1. Sc6Sn2Sb (space group P-62m): r2SCAN 5s orbital population per Sb atom (occupied states) 1.5, barycentre of the filled part of the Sb 5s band referenced to the Fermi energy -10.53 eV, 5p orbital population per Sb atom (occupied states) 4.0, barycentre of the filled part of the Sb 5p band referenced to the Fermi energy -3.75 eV
2. LaHfNi2Al4 (space group Amm2): r2SCAN 3d orbital population per Ni atom (occupied states) 8.9, barycentre of the filled part of the Ni 3d band referenced to the Fermi energy -2.31 eV, 3p orbital population per Al atom (occupied states) 2.3, barycentre of the filled part of the Al 3p band referenced to the Fermi energy -3.12 eV
3. potassium tricyanomethanide (space group P-1): r2SCAN 3p orbital population per K atom (occupied states) 6.0, mean energy of the filled potassium 3p states measured from the valence band edge -12.06 eV, 2p orbital population per C atom (occupied states) 2.5, mean energy of the filled carbon 2p states measured from the valence band edge -5.39 eV, 2p orbital population per N atom (occupied states) 3.6, mean energy of the filled nitrogen 2p states measured from the valence band edge -3.62 eV
4. C13H15Cl2NO3Ru (space group P-1): r2SCAN+rVV10 2p orbital population per C atom (occupied states) 2.8, mean energy of the filled carbon 2p states measured from the valence band edge -5.28 eV, 2p orbital population per O atom (occupied states) 4.8, mean energy of the filled oxygen 2p states measured from the valence band edge -4.15 eV, 3p orbital population per Cl atom (occupied states) 5.5, mean energy of the filled chlorine 3p states measured from the valence band edge -2.30 eV
5. Sm2CoGa8 (space group P4/mmm): r2SCAN 5d orbital population per Sm atom (occupied states) 2.6, barycentre of the filled part of the Sm 5d band referenced to the Fermi energy -2.80 eV, 3d orbital population per Co atom (occupied states) 8.0, barycentre of the filled part of the Co 3d band referenced to the Fermi energy -1.74 eV, 4s orbital population per Ga atom (occupied states) 1.1, barycentre of the filled part of the Ga 4s band referenced to the Fermi energy -6.28 eV
6. Rh6Sn3B2Bi2 (space group P-62m): r2SCAN 2p orbital population per B atom (occupied states) 2.3, barycentre of the filled part of the B 2p band referenced to the Fermi energy -4.90 eV, 6s orbital population per Bi atom (occupied states) 1.8, barycentre of the filled part of the Bi 6s band referenced to the Fermi energy -11.27 eV, 6p orbital population per Bi atom (occupied states) 3.0, barycentre of the filled part of the Bi 6p band referenced to the Fermi energy -3.69 eV
7. MnNi6Rh5 (space group Immm): r2SCAN 3d orbital population per Mn atom (occupied states) 5.6, barycentre of the filled part of the Mn 3d band referenced to the Fermi energy -2.62 eV, 3d orbital population per Ni atom (occupied states) 8.7, barycentre of the filled part of the Ni 3d band referenced to the Fermi energy -2.28 eV, 4d orbital population per Rh atom (occupied states) 8.3, barycentre of the filled part of the Rh 4d band referenced to the Fermi energy -3.00 eV
8. Mg2CuAu3 (space group Cmmm): r2SCAN 3d orbital population per Cu atom (occupied states) 9.8, barycentre of the filled part of the Cu 3d band referenced to the Fermi energy -2.49 eV, 5d orbital population per Au atom (occupied states) 9.8, barycentre of the filled part of the Au 5d band referenced to the Fermi energy -4.99 eV
9. AuSnTe (space group Pca21): r2SCAN+rVV10 5s orbital population per Te atom (occupied states) 1.9, barycentre of the filled part of the Te 5s band referenced to the Fermi energy -11.64 eV, 5p orbital population per Te atom (occupied states) 4.3, barycentre of the filled part of the Te 5p band referenced to the Fermi energy -3.29 eV
10. RbNb4Cl11 (space group Pmma): r2SCAN 4p orbital population per Rb atom (occupied states) 6.0, mean energy of the filled rubidium 4p states measured from the valence band edge -11.57 eV, 4d orbital population per Nb atom (occupied states) 3.8, mean energy of the filled niobium 4d states measured from the valence band edge -3.01 eV, 3p orbital population per Cl atom (occupied states) 5.3, mean energy of the filled chlorine 3p states measured from the valence band edge -4.77 eV
11. CaPtInGa (space group C2/m): r2SCAN 4s orbital population per Ga atom (occupied states) 1.3, barycentre of the filled part of the Ga 4s band referenced to the Fermi energy -6.44 eV, 4p orbital population per Ga atom (occupied states) 2.4, barycentre of the filled part of the Ga 4p band referenced to the Fermi energy -2.99 eV
12. SrMn2AsP (space group I4mm): r2SCAN 3d orbital population per Mn atom (occupied states) 5.6, mean energy of the filled manganese 3d states measured from the valence band edge -3.12 eV, 4s orbital population per As atom (occupied states) 1.7, mean energy of the filled arsenic 4s states measured from the valence band edge -11.12 eV, 4p orbital population per As atom (occupied states) 4.5, mean energy of the filled arsenic 4p states measured from the valence band edge -2.98 eV
13. CaDyReH6 (space group F-43m): r2SCAN 5d orbital population per Dy atom (occupied states) 1.8, mean energy of the filled dysprosium 5d states measured from the valence band edge -2.66 eV, 5d orbital population per Re atom (occupied states) 6.6, mean energy of the filled rhenium 5d states measured from the valence band edge -1.10 eV, 1s orbital population per H atom (occupied states) 1.2, mean energy of the filled hydrogen 1s states measured from the valence band edge -3.87 eV
14. SrNi2GeN (space group Cmcm): r2SCAN 2p orbital population per N atom (occupied states) 4.4, barycentre of the filled part of the N 2p band referenced to the Fermi energy -3.83 eV
15. C24H12B2N4S4 (space group P-1): r2SCAN+rVV10 2p orbital population per N atom (occupied states) 3.4, mean energy of the filled nitrogen 2p states measured from the valence band edge -3.95 eV, 3p orbital population per S atom (occupied states) 4.0, mean energy of the filled sulfur 3p states measured from the valence band edge -3.07 eV
16. Ba6AuIn (space group R-3): r2SCAN 5p orbital population per In atom (occupied states) 3.3, mean energy of the filled indium 5p states measured from the valence band edge -0.93 eV
17. Sr2Ir3ZnGe4 (space group P-4m2): r2SCAN 5d orbital population per Ir atom (occupied states) 8.2, barycentre of the filled part of the Ir 5d band referenced to the Fermi energy -2.76 eV, 3d orbital population per Zn atom (occupied states) 10, barycentre of the filled part of the Zn 3d band referenced to the Fermi energy -7.70 eV, 4s orbital population per Ge atom (occupied states) 1.5, barycentre of the filled part of the Ge 4s band referenced to the Fermi energy -9.14 eV
18. CaMg2Au8 (space group C2/m): r2SCAN 5d orbital population per Au atom (occupied states) 9.8, barycentre of the filled part of the Au 5d band referenced to the Fermi energy -4.60 eV
19. Nb5FeRu10B4 (space group P4/m): r2SCAN 2p orbital population per B atom (occupied states) 2.4, barycentre of the filled part of the B 2p band referenced to the Fermi energy -4.57 eV
20. ordered LaPd2Ga1.5Al0.5 (space group P-4m2): r2SCAN 5d orbital population per La atom (occupied states) 2.0, barycentre of the filled part of the La 5d band referenced to the Fermi energy -2.39 eV, 4f orbital population per La atom (occupied states) 0.2, barycentre of the filled part of the La 4f band referenced to the Fermi energy -1.85 eV, 4d orbital population per Pd atom (occupied states) 9.3, barycentre of the filled part of the Pd 4d band referenced to the Fermi energy -3.48 eV
21. MoMn2GeN (space group P4/mmm): r2SCAN 4d orbital population per Mo atom (occupied states) 5.2, barycentre of the filled part of the Mo 4d band referenced to the Fermi energy -3.10 eV, 3d orbital population per Mn atom (occupied states) 5.6, barycentre of the filled part of the Mn 3d band referenced to the Fermi energy -3.04 eV, 4s orbital population per Ge atom (occupied states) 1.4, barycentre of the filled part of the Ge 4s band referenced to the Fermi energy -9.89 eV
22. Ca5Ag2Zn (space group I4/mcm): r2SCAN 4d orbital population per Ag atom (occupied states) 9.9, barycentre of the filled part of the Ag 4d band referenced to the Fermi energy -5.19 eV, 3d orbital population per Zn atom (occupied states) 10, barycentre of the filled part of the Zn 3d band referenced to the Fermi energy -7.05 eV
23. Ba2PbCeO6 (space group R-3): r2SCAN 5d orbital population per Ce atom (occupied states) 1.6, mean energy of the filled cerium 5d states measured from the valence band edge -2.29 eV, 4f orbital population per Ce atom (occupied states) 0.9, mean energy of the filled cerium 4f states measured from the valence band edge -1.04 eV, 2p orbital population per O atom (occupied states) 5.0, mean energy of the filled oxygen 2p states measured from the valence band edge -1.42 eV
24. Ba2Ag4AuGa3 (space group P-4m2): r2SCAN 4s orbital population per Ga atom (occupied states) 1.6, barycentre of the filled part of the Ga 4s band referenced to the Fermi energy -6.10 eV, 4p orbital population per Ga atom (occupied states) 2.6, barycentre of the filled part of the Ga 4p band referenced to the Fermi energy -2.22 eV
25. CrMnIrAl (space group F-43m): r2SCAN 3p orbital population per Al atom (occupied states) 2.5, barycentre of the filled part of the Al 3p band referenced to the Fermi energy -3.86 eV
26. Hg3As2Br2 (space group P-1): r2SCAN+rVV10 4p orbital population per Br atom (occupied states) 5.6, mean energy of the filled bromine 4p states measured from the valence band edge -3.07 eV
27. WPt (space group Pmma): r2SCAN 5d orbital population per W atom (occupied states) 5.0, barycentre of the filled part of the W 5d band referenced to the Fermi energy -3.14 eV, 5d orbital population per Pt atom (occupied states) 8.8, barycentre of the filled part of the Pt 5d band referenced to the Fermi energy -4.71 eV
28. Sc3RhIn2AlGe2 (space group Amm2): r2SCAN 4p orbital population per Ge atom (occupied states) 3.2, barycentre of the filled part of the Ge 4p band referenced to the Fermi energy -3.41 eV
29. SrSnI4 (space group C2/m): r2SCAN+rVV10 5s orbital population per Sn atom (occupied states) 2.0, mean energy of the filled tin 5s states measured from the valence band edge -5.27 eV, 5p orbital population per Sn atom (occupied states) 1.7, 5p orbital population per I atom (occupied states) 5.5, mean energy of the filled iodine 5p states measured from the valence band edge -1.87 eV
30. Tl2CaPbO6 (space group R3): r2SCAN 6s orbital population per Tl atom (occupied states) 0.8, mean energy of the filled thallium 6s states measured from the valence band edge -4.84 eV, 6p orbital population per Tl atom (occupied states) 0.7, mean energy of the filled thallium 6p states measured from the valence band edge -2.29 eV, 6s orbital population per Pb atom (occupied states) 0.9, mean energy of the filled lead 6s states measured from the valence band edge -6.39 eV
31. La3NiCu (space group C2/m): r2SCAN 5d orbital population per La atom (occupied states) 2.4, barycentre of the filled part of the La 5d band referenced to the Fermi energy -1.49 eV, 4f orbital population per La atom (occupied states) 0.1, barycentre of the filled part of the La 4f band referenced to the Fermi energy -1.33 eV, 3d orbital population per Ni atom (occupied states) 8.8, barycentre of the filled part of the Ni 3d band referenced to the Fermi energy -2.04 eV
32. 6H-Ba4Sb2O9: r2SCAN 2p orbital population per O atom (occupied states) 5.2, mean energy of the filled oxygen 2p states measured from the valence band edge -1.56 eV